{"formula": "Hf2 Rh1 Si2", "sg": "P4/mbm", "xc": "DFT (r2SCAN)", "incompressibility [GPa]": 185}
{"formula": "Ir1 Rh1 Si1 Zn1", "sg": "F4̄3m", "xc": "hybrid DFT (HSE06)", "incompressibility [GPa]": 253}
{"formula": "Mg4 Se1 Te4 Zn1", "sg": "I4̄m2", "xc": "PET-OMAD-S (machine-learned potential)", "incompressibility [GPa]": 39}
{"formula": "C1 Ge3 Mn5", "sg": "P6₃/mcm", "xc": "DFT (r2SCAN)", "incompressibility [GPa]": 119}
{"formula": "Cd2 Hg1 Mg1 Se4", "sg": "P3m1", "xc": "DFT-PBEsol", "incompressibility [GPa]": 50}
{"formula": "Be1 Cd3 Se4", "sg": "P4̄3m", "xc": "r2SCAN+rVV10", "incompressibility [GPa]": 60}
{"formula": "Nd4B4O11F2", "sg": "C2/c", "xc": "DFT (r2SCAN)", "incompressibility [GPa]": 151}
{"formula": "O6 Sc10 Se9", "sg": "C2/m", "xc": "r2SCAN+rVV10", "incompressibility [GPa]": 92}
{"formula": "Cl2 Cs3 O1 Rb1", "sg": "Immm", "xc": "MACE-MPA-0 (machine-learned potential)", "incompressibility [GPa]": 15}
{"formula": "In5 La4 S13", "sg": "Pbam", "xc": "DFT-PBEsol", "incompressibility [GPa]": 72}
{"formula": "Ba2 Pd1 Se1", "sg": "R3̄m", "xc": "DFT-PBEsol", "incompressibility [GPa]": 36}
{"formula": "Ni1 Si1 Ta1", "sg": "Pnma", "xc": "DFT (r2SCAN)", "incompressibility [GPa]": 238}
{"formula": "Co1 P2 Sc3", "sg": "Pnma", "xc": "DFT (r2SCAN)", "incompressibility [GPa]": 116}
{"formula": "Ag1 C2 O6 Tl1", "sg": "R3̄", "xc": "DFT (r2SCAN)", "incompressibility [GPa]": 76}
{"formula": "MnAsS4", "sg": "C2/m", "xc": "rVV10", "incompressibility [GPa]": 42}
{"formula": "Er2Ti3Si4", "sg": "P41212", "xc": "DFT (r2SCAN)", "incompressibility [GPa]": 122}